r²SCAN predicts that MoRu₄Al₃ (P4/mmm, No. 123) has a unit-cell volume of 109.1 Å³ and a number of atoms in the cell of 8.
PET-OMAD-S (machine-learned potential) gives L12 LuAl3 (Pm-3m) a unit-cell volume (4 atoms) of 71.80 Å³ and a volume per atom of 17.95 Å³.
r²SCAN gives Co₆H (P3̄m1, No. 164) a unit-cell volume (7 atoms) of 67.55 Å³.
r²SCAN+rVV10 predicts that LiPdAuZn (I4/mmm) has a unit-cell volume of 225.0 Å³, a number of atoms in the cell of 16 and a volume per atom of 14.06 Å³.
r²SCAN predicts that YSbS (P4/nmm, No. 129) has a unit-cell volume of 143.6 Å³ and a number of atoms in the cell of 6.
GGA-PBE predicts that rorisite (CaFCl) has a unit-cell volume (Z = 2) of 106.2 Å³ and a volume per atom of 17.71 Å³.
r²SCAN predicts that Pa₃Al (I4/mmm, No. 139) has a unit-cell volume of 182.0 Å³, a number of formula units Z of 2 and a volume per atom of 22.75 Å³.
r²SCAN gives NaAgO (Cmme, No. 67) a unit-cell volume (Z = 4) of 184.7 Å³ and a volume per atom of 15.39 Å³.